DFT results

Task: estimate the rVV10 result for HfS3 in P21/m (+1.5% uniaxial strain along [010]).
Answer: min. optical phonon freq. at Γ (imag. as negative) 68.39 cm-1

Task: estimate the PBEsol result for Pb5Pt6Sn in #155 (ε_biax = -0.75% in the (0001) plane).
Answer: min. optical phonon freq. at Γ (imag. as negative) 53.04 cm-1

Task: estimate the PET-OMAD-S (machine-learned potential) result for CaIrN in #131 (remark: doubtful: it relaxed to a cell whose proportions differ from the given one's by over 8%).
Answer: min. optical phonon freq. at Γ (imag. as negative) 60.40 cm-1

Q: What does BEEF-vdW give for Al2AsIn2PSb2 in #8 (under uniaxial strain of -1.5% in the [100] direction)?
A: The min. optical phonon freq. at Γ (imag. as negative) is 35.61 cm-1.

Task: estimate the PET-OMat-S (machine-learned potential) result for AsNa3Sb2Sr3 in #189.
Answer: min. optical phonon freq. at Γ (imag. as negative) 79.64 cm-1

Task: estimate the HSE06 result for AlGa2PSb2 in #156.
Answer: min. optical phonon freq. at Γ (imag. as negative) 47.96 cm-1

Q: What does PBEsol give for Be2S2Se3Zn3 in #160?
A: The min. optical phonon freq. at Γ (imag. as negative) is 42.56 cm-1.

Q: What does r2SCAN give for Ni2O4Pb in #227?
A: The min. optical phonon freq. at Γ (imag. as negative) is 103.4 cm-1.

Q: What does r2SCAN give for AgNNi3 in #221 (ε_biax = +1.5% in the (001) plane)?
A: The min. optical phonon freq. at Γ (imag. as negative) is 143.6 cm-1.

Q: What does r2SCAN+rVV10 give for MoSnTe4 in #8?
A: The min. optical phonon freq. at Γ (imag. as negative) is 49.87 cm-1.

Q: What does r2SCAN give for LiICl2 in P63/mmc?
A: The min. optical phonon freq. at Γ (imag. as negative) is -31.21 cm-1.

Q: What does SevenNet-l3i5 (machine-learned potential) give for AlIrRhZn in #216 (ε_biax = -1.6% in the (110) plane)?
A: The min. optical phonon freq. at Γ (imag. as negative) is 151.4 cm-1.

Task: estimate the PET-OMat-S (machine-learned potential) result for HgPd2Pt2 in #71.
Answer: min. optical phonon freq. at Γ (imag. as negative) 56.38 cm-1

Q: What does r2SCAN give for Ag5Mg in #155?
A: The min. optical phonon freq. at Γ (imag. as negative) is 72.75 cm-1.

Q: What does LDA give for CaClI in #156?
A: The min. optical phonon freq. at Γ (imag. as negative) is 108.8 cm-1.

Q: What does r2SCAN give for HNTi in #216 (remark: doubtful)?
A: The min. optical phonon freq. at Γ (imag. as negative) is -60.81 cm-1.

Task: estimate the r2SCAN result for As5B2Ga3 in #44.
Answer: min. optical phonon freq. at Γ (imag. as negative) 74.16 cm-1, orientation-averaged phonon thermal conductivity at 300 K 32.54 W/(m·K) and direction-averaged lattice contribution to the thermal conductivity at 300 K with every element isotopically pure 33.37 W/(m·K)

Task: estimate the MACE-MPA-0 (machine-learned potential) result for CrPd4 in #87 (remark: not the ground state).
Answer: min. optical phonon freq. at Γ (imag. as negative) 107.8 cm-1

Task: estimate the PET-MAD-S 1.6 (machine-learned potential) result for Al9IrMo2 in #149.
Answer: min. optical phonon freq. at Γ (imag. as negative) 99.21 cm-1

Q: What does HSE06 give for Ag2CaP in #8?
A: The min. optical phonon freq. at Γ (imag. as negative) is 51.07 cm-1.

Q: What does r2SCAN give for Sn2CSi in R3m?
A: The min. optical phonon freq. at Γ (imag. as negative) is -64.24 cm-1.

Task: estimate the HSE06 result for Al2SiTi in #63.
Answer: min. optical phonon freq. at Γ (imag. as negative) 126.2 cm-1

Task: estimate the r2SCAN result for Cd6STe5 in C222.
Answer: min. optical phonon freq. at Γ (imag. as negative) 33.74 cm-1, orientation-averaged phonon thermal conductivity at 300 K 3.879 W/(m·K) and direction-averaged lattice contribution to the thermal conductivity at 300 K with every element isotopically pure 3.921 W/(m·K)

Task: estimate the vdW-DF result for Au2Sr in #191.
Answer: min. optical phonon freq. at Γ (imag. as negative) 46.30 cm-1